Simulation summary

CeP6N12H4 (space group Fmm2) by DFT-r2SCAN → energy above the ground-state hull 47 meV per atom, E$_{coh}$ 4.58 eV atom⁻¹, total density of states (TDOS) at E$_{F}$ 0.04 per eV per atom, γ$_{band}$ 2.3 mJ/(mol K²), ρ$_{calc}$ 3.33 g/cm3
a-SiAlON (26 at.% Si, 16 at.% Al, 22 at.% O and 36 at.% N) by r²SCAN+rVV10 (remark: a learned potential made the glass) → vibrational entropy at 300 K 1.38 k_B per atom, phonon zero-point energy 104 meV per atom